Simulation summary

HSE06 gives orthorhombic sodium octahydrotriborate (NaB3H8) in Pmmn, orthorhombic a calculated band gap of 6.12 eV.
HISS predicts that orthorhombic Ta3Nb5Au2 in Amm2, orthorhombic has a calculated band gap of 0.00 eV.
LC-ωPBE predicts that monoclinic K2Pb2S3 in C2/m, monoclinic has a calculated band gap of 6.03 eV.
r2SCAN predicts that rhombohedral SrLa3As3 in R3c, rhombohedral (spin-restricted) has a calculated band gap of 0.00 eV.
HSE06 gives monoclinic Na2HgF4 in C2/m, monoclinic a calculated band gap of 4.31 eV.
PBEsol predicts that monoclinic Ca2AuIn3 in Cm, monoclinic has a calculated band gap of 0.00 eV.
HSE06 predicts that chalcopyrite zinc silicon phosphide in I-42d, tetragonal has a calculated band gap of 1.98 eV. When it is measured, the band gap is 2.1 eV (chalcopyrite).
HSE06 predicts that PbZnS2O8 in P-3 (on the lattice of BaZnS2O8) has a calculated band gap of 5.91 eV.
HSE06 predicts that a configurationally random alloy of BaSrO (49.2% Ba) in Fm-3m, cubic has a calculated band gap of 3.84 eV.
HSE06 gives a configurationally random alloy of HgCdTe (37.1% Hg) in F-43m, cubic a calculated band gap of 0.92 eV.
r2SCAN gives TiFeNiAl in F-43m a calculated band gap of 0.00 eV.
HSE06 gives tetragonal Ba4Bi2O in I4mm, tetragonal a calculated band gap of 1.10 eV.